At the r2SCAN level, Ag5AuZn2 (Pbam) shows a L* of 91, a CIELAB a* of 4, a b* of 9 and a C* value in CIELAB color space of 9.
At the r2SCAN level, CuHf2N (Cmcm) shows a L* of 78, a CIELAB a* of 4, a b* of 5 and a C* value in CIELAB color space of 6.